r²SCAN+U+rVV10 gives CoAl2Br8 in C2/m a V/N of 29.9 A^3/atom. r²SCAN gives cubic Ir3Th4 in I-43d a V/N of 25.2 A^3/atom.